Calculated properties

Within r2SCAN, Ni1 P1 Sc1 (#187) is found to have a calculated density of 5.03 g/cm³, an energy above the convex hull of competing phases of 25 meV atom⁻¹, an atomisation energy per atom of 5.28 eV/atom and a total DOS at the Fermi energy of 0.46 per eV per atom.
B2 La1 Ni3 (#191) was studied in r2SCAN, where its calculated density equals 7.94 g/cm³, its energy above the convex hull of competing phases equals 156 meV atom⁻¹, its atomisation energy per atom equals 5.36 eV/atom and its total DOS at the Fermi energy equals 0.67 per eV per atom.
Within r2SCAN, Re1 Ti3 (#225) is found to have a calculated density of 8.57 g/cm³, an atomisation energy per atom of 5.63 eV/atom and a total DOS at the Fermi energy of 1.07 per eV per atom.
Cl2 I1 La1 (#63) was studied in r2SCAN, where its calculated density equals 4.72 g/cm³, its energy above the convex hull of competing phases equals 23 meV atom⁻¹ and its atomisation energy per atom equals 4.38 eV/atom.
Within PBE, C1 Ge2 Te6 (#21) is found to have a calculated density of 4.191 g/cm³, an average nearest-neighbor distance of 2.425 Å, a unit cell dimension a of 7.062 Å, a b-axis length of 13.63 Å, a length of lattice vector c of 7.596 Å and a mean distance between the Te site and its first-shell neighbors of 2.449 Å.
Within r2SCAN+rVV10, LiBeN (P21/c) is found to have a calculated density of 2.11 g/cm³, an energy above the convex hull of competing phases of 43 meV atom⁻¹ and an atomisation energy per atom of 4.41 eV/atom.
Within r2SCAN, N3 Na2 Re1 (#36) is found to have a calculated density of 4.76 g/cm³ and an atomisation energy per atom of 4.42 eV/atom.
scheelite-type hafnium(IV) silicate was studied in PBEsol, where its calculated density equals 7.807 g/cm³, its average nearest-neighbor distance equals 1.737 Å, its unit cell dimension a equals 4.713 Å, its length of lattice vector c equals 10.37 Å and its average nearest-neighbor distance at the 8-coordinate Hf site equals 2.176 Å. Measurements on HfSiO4 (I41/a) find a density of 7.76 g/cm³ (scheelite type) and a = 4.719, c = 10.433 Å (scheelite type).
Cu8 K3 Te10 (#71) was studied in r2SCAN, where its calculated density equals 5.64 g/cm³, its energy above the convex hull of competing phases equals -5 meV atom⁻¹, its atomisation energy per atom equals 3.07 eV/atom and its total DOS at the Fermi energy equals 0.26 per eV per atom.
Within r2SCAN+rVV10, Cs1 H2 P1 (#38) is found to have a calculated density of 3.20 g/cm³, an energy above the convex hull of competing phases of -65 meV atom⁻¹ and an atomisation energy per atom of 2.65 eV/atom.
Within r2SCAN, Li3Cu3O4 (Cmmm) is found to have a calculated density of 4.76 g/cm³, an energy above the convex hull of competing phases of 85 meV atom⁻¹ and an atomisation energy per atom of 4.02 eV/atom.
Within r2SCAN, B1 C2 K3 N2 (#8) is found to have a calculated density of 1.78 g/cm³, an energy above the convex hull of competing phases of 294 meV atom⁻¹ and an atomisation energy per atom of 4.44 eV/atom.
Within r2SCAN, V3GaN (Cmcm) is found to have a calculated density of 6.64 g/cm³, an energy above the convex hull of competing phases of 4 meV atom⁻¹, an atomisation energy per atom of 5.10 eV/atom and a total DOS at the Fermi energy of 0.49 per eV per atom.
Within r2SCAN+U, BaSrCo2O4 (I-4) is found to have a calculated density of 5.65 g/cm³.
Within PBEsol, Mg3 S5 Se1 Zn3 (#156) is found to have a calculated density of 3.286 g/cm³, an average nearest-neighbor distance of 2.362 Å, a unit cell dimension a of 3.925 Å, a length of lattice vector c of 19.25 Å and an average nearest-neighbor distance at the 4-coordinate Mg site of 2.434 Å.
Within r2SCAN, ZrCuGe2 (P4/nmm) is found to have a calculated density of 7.55 g/cm³, an energy above the convex hull of competing phases of -15 meV atom⁻¹, an atomisation energy per atom of 4.84 eV/atom and a total DOS at the Fermi energy of 0.40 per eV per atom.
Within r2SCAN, WTeO5 (P21) is found to have a calculated density of 5.97 g/cm³, an energy above the convex hull of competing phases of 24 meV atom⁻¹ and an atomisation energy per atom of 5.24 eV/atom.
Within r2SCAN, Ge1 Ir2 Mn1 (#225) is found to have a calculated density of 15.15 g/cm³ and an atomisation energy per atom of 5.65 eV/atom.
Cs2 In1 K1 Sb2 (#72) was studied in PBE, where its calculated density equals 4.08 g/cm³, its energy above the convex hull of competing phases equals -50 meV atom⁻¹ and its atomisation energy per atom equals 2.14 eV/atom.
Cs3 Nb1 O4 (#217) was studied in PBEsol, where its calculated density equals 4.67 g/cm³.
Within r2SCAN+rVV10, Bi1 Kr1 O2 Tl1 (#63) is found to have a calculated density of 6.53 g/cm³ and an atomisation energy per atom of 2.97 eV/atom.
body-centered tetragonal indium metal (uniaxial strain ε = +3% along [100]) was studied in PBEsol, where its calculated density equals 7.424 g/cm³, its average nearest-neighbor distance equals 3.272 Å and its avg. transverse strain ε$_{T}$ equals -1.303 %. When unstrained In (face-centred tetragonal, I4/mmm) is measured, the density is 7.31 g/cm³ (293 K).
Within r2SCAN+rVV10, La1 Rh1 (#221) is found to have a calculated density of 8.90 g/cm³, an energy above the convex hull of competing phases of 129 meV atom⁻¹, an atomisation energy per atom of 5.67 eV/atom and a total DOS at the Fermi energy of 0.63 per eV per atom.
Within PBE, Fe1 Hf2 O12 Ta3 (#119) is found to have a calculated density of 7.75 g/cm³, an energy above the convex hull of competing phases of 121 meV atom⁻¹, an atomisation energy per atom of 7.17 eV/atom and a total DOS at the Fermi energy of 0.28 per eV per atom.